DFT results

Calculations on hexagonal Dy(OH)₃ with r2SCAN meta-GGA yield a one-dimensional r.m.s. amplitude of vibration of dysprosium atoms at 298 K of 0.075 Å, a one-dimensional r.m.s. amplitude of vibration of oxygen atoms at 298 K of 0.094 Å and a one-dimensional r.m.s. amplitude of vibration of hydrogen atoms at 298 K of 0.186 Å.